DFT results

compound  symmetry  system  functional  remark  calculated VBM–CBM gap [eV]
trigonal GeSi39C40  P3m1  -  HSE06  -  2.16
tetragonal CO2  P4_2/mnm  -  HSE06  -  8.43
Ta4NbB6  Cmmm  -  r2SCAN  -  0.00
monoclinic Ti2ZrSnS8  Cm  -  LDA  -  0.00
LiScTiO4  Imma  -  r2SCAN  -  2.98
MgHg2Zn2Te5  I-4m2  -  HSE06  -  1.12
tetragonal CsKPdH4(100) surface  I-4m2  15.2 Å thin film  AM05  -  2.58
CsLiFeCl4  P-1  -  HSE06  -  3.94
cubic Cu2P(111) surface  Fm-3m  9.4 Å thin film  BLYP  -  0.00
La2Co2GeSi  P4mm  -  HSE06  doubtful: it relaxed to a cell whose proportions differ from the given one's by over 8%  0.00
monoclinic Ba2Co(BO3)2  C2/m  -  HSE06  -  4.63
BaTiIrGa  F-43m  -  BLYP  -  0.00
tetragonal Al7PSb6  I-4m2  +1% uniaxial strain parallel to [100]  N12  -  0.82
YNiSb  F-43m  -0.8% biaxial strain in the (001) plane  PBEsol  -  0.29
monoclinic InGa2AlO6  Cm  -  HSE06  -  4.04
gallogermanate bromide sodalite (Na4Ga3Ge3O12Br)  -  -  HSE06  -  4.95
cubic Fr2TlCeF6  Fm-3m  -  r2SCAN+U  -  2.24
monoclinic CaSnV2O8  C2/m  -  HSE06  -  4.66
orthorhombic WRuCoPt  Pmmm  -  HSE06  -  0.00
K3Co2F7  C2  -  HSE06  -  5.10
ErNiNpO6  P-31c  -  HSE06  4f levels left out  2.52
tetragonal WMo2O6  P4_2/mnm  -  r2SCAN  -  0.00
cubic LiZrPtIn  F-43m  (001)-plane biaxial strain: +1%  DD-PBE0  -  1.27
Ag2SnS2Te  Cmc21  +1% uniaxial strain along [100]  HSE06  -  1.21
Ti3In  Pm-3m  -  HSE06  -  0.00
monoclinic Li2AuNpO6  C2/m  -  HSE06  -  2.04
monoclinic Bi4V2O11  P2_1/c  -  HSE06  -  3.55
hexagonal Au2Sb3  P6_3/mmc  keeping the Au2Bi3 lattice  r2SCAN  -  0.00
orthorhombic WFe2P12  Pbcn  -  HSE06  -  0.38
tetragonal WRe2Fe8Be4Si  P4/mmm  -  r2SCAN  -  0.00
rhombohedral Sr2Mg2Al15  R-3m  -  r2SCAN  -  0.00
rhombohedral Rb2Rh(IO3)6  R-3  -  HSE06  -  1.73